DFT results

| Crystal | Symmetry | System | experiment | Method | Remark | Result |
|---|---|---|---|---|---|---|
| monoclinic Hg2SeO2F2 | No. 13 | - | - | HSE | - | calculated least direct gap 4.36 eV; calculated band gap with spin-orbit coupling 4.36 eV; calculated least direct gap with spin-orbit coupling 4.38 eV |
| hexagonal ordered NiGa0.5Al0.5 | No. 194 | - | - | WC | - | volume 13 Å³ per atom |
| Ta6WMo | I4/mmm | +1% biaxial strain in the (110) plane | - | r²SCAN | - | density of states within about 0.2 eV of the Fermi level 1.062 states/eV per atom; energy relative to the unstrained cell 3.112 meV/atom; mean in-plane stress, positive in tension 2.391 GPa |
| orthorhombic lanthanum(III) oxide (La2O3) | No. 36 | - | La2O3 (C-form, Ia-3): optical gap = 5.6 eV (film, onset of strong absorption, UV absorption edge); La2O3 (P-3m1): density = 6.51 g/cm³ (approximate) | HSE | - | calculated least direct gap 5.23 eV; density 6.33 g/cm³; energy above competing phases 75 meV/atom |
| hexagonal ordered PbSe0.8Te0.2 | No. 187 | - | - | r²SCAN | doubtful: it includes the strain energy of another functional's geometry | energy relative to the P3m1 order -0.465 meV/atom |
| tetragonal AlZn3Ni4 | No. 139 | under 5 GPa | - | WC | - | density of states within about 0.2 eV of the Fermi level 0.372 states/eV per atom |
| InAs(110) (F-43m)/AlTaO4(010) (Pbcn) interface | - | - | - | r2SCAN+rVV10 | - | work of separation 0.57 J/m²; shortest distance across 2.29 Å; interface dipole 0.12 eV |
| rock salt samarium(II) telluride | No. 225 | 4f in valence | - | GGA-PBE | - | energy of formation -1.7 eV per atom |
| TaSi2(0001) (P6422)/CaS(100) (Fm-3m) interface | - | - | - | r2SCAN+rVV10 | this method failed a lab check: work of separation | work of separation 1.17 J/m² |
| trigonal Zr3TiC2Sn2 | No. 156 | neutral zirconium vacancy (VZr) (site 2 of 3), periodic cell with 32 atoms | - | HSE | - | density of states within about 0.4 eV of the Fermi level 0.270 states/eV per atom |
| Li3VO4 | Pmn21 | (010) surface, atoms: as cut | - | HSE06, as a correction to r2SCAN+rVV10 | - | surface ionisation energy by HSE06 6.99 eV; surface electron affinity by HSE06 1.25 eV |
| tetragonal Al2BeSiN4 | No. 121 | nitrogen vacancy (VN) | - | r2SCAN with HSE06 band edges | - | zero phonon line (electron capture at charge +2) 3.62 eV; relaxation energy (electron capture at charge +2) 1.17 eV; mean phonon energy (electron capture at charge +2) 67 meV; lower bound on the Huang Rhys factor (electron capture at charge +2) 17.6; classical barrier to nonradiative capture (electron capture at charge +2) 1.28 eV; emission peak if radiative (electron capture at charge +2) 2.45 eV |